Sc5HfAl2 (Pbam) / DFT-r2SCAN / magnetic moment per atom 0.44 μB/atom
NaCuScCl6 (C2) / DFT-HSE06 / calculated electronic band gap 2.96 eV
CaNiSi3 (I4mm), neutral Ni vacancy, 25-atom cell, from the pure elements / MS-B86bl (remark: doubtful: it includes the strain energy of another functional's geometry) / formation energy E_f 2.51 eV
Hf4VS8Se2 (Cm), 2D sheet, 1 layer / r2SCAN+D3(BJ) / largest atomic spin magnetic moment 1.110 Bohr magnetons
Sr2ScAlSe5 (Cmc21) / r2SCAN+SOC / S (undoped, 900 K) -411 μV K⁻¹
Rh2Al3 (P-3m1) / optPBE-vdW / density of electronic states g(E) within roughly 0.2 eV on either side of the Fermi level 0.570 states/eV per atom
La2CoInGa (P4/mmm) / DFT-r2SCAN / maximum ρλ over the transport axes 31.7 ×10⁻¹⁶ Ω m²
BaSr2Fe2O6 (I4/mmm), at 600 K / r2SCAN+U / 50% thermal conductivity accumulation frequency at 100 nm grain size 78 cm-1 / 90% thermal conductivity accumulation frequency at 100 nm grain size 371 cm-1
CsVSe2 (C2/c) / DFT-HSE06 / calculated electronic band gap 0.91 eV
cubic TaIr3(100) on a cubic Co3O4(100) substrate / r2SCAN+rVV10 with HSE06 band edges (remark: this method failed a lab check: a barrier's change between two metals on one substrate) / n-type Schottky barrier height 1.55 eV / p-type Schottky barrier height 1.65 eV
Ir2Zn (C2/m) / DFT-HSE06 / calculated electronic band gap 0.00 eV
Ti2PdCu (Pmmm) / DFT-r2SCAN / Weiss temperature θW 295 K